Simulation summary

SevenNet-l3i5 (machine-learned potential) gives Sr2ScNbO6 [P4/mbm] a cell volume of 272.9 Å³ and a number of formula units Z of 2.
SOGGA gives sulphur dioxide [Fdd2] a cell volume (Z = 8) of 494.9 Å³ and a volume per atom of 20.62 Å³.
r2SCAN-L predicts that Li2SrCaMg2Si2N6 [C2] has a volume of the unit cell of 334.7 Å³ and a number of atoms in the cell of 28.
HSE06 predicts that Mg4ZnCd3Hg4 [P-43m] has a unit cell volume of 289.7 Å³ and a number of atoms in the cell of 12.
PBEsol gives LaWAs3 [R-3c] a volume of the unit cell (hexagonal axes) of 665.9 Å³ and a number of formula units Z of 6.
PBEsol gives CsPbBr2I [P4/mmm] a unit cell volume (Z = 1) of 217.3 Å³.
PBEsol predicts that Ta2Ni2Ga [Cmmm] has a unit cell volume (10 atoms) of 139.1 Å³.
PBEsol gives Mg2Al [Pnma] a volume of the unit cell of 244.7 Å³ and a number of formula units Z of 4.